Calculated properties

trigonal Ta3SeI3Br4 [P3m1] | r2SCAN+rVV10 | electron density of states mass 4.9 m_e | effective density of conduction states at 300 K 2.7e+20 per cm³ | distance to the next conduction band 1.00 eV | hole mass 7.2 m_e | hole density of states mass 15 m_e | effective density of valence states at 300 K 1.4e+21 per cm³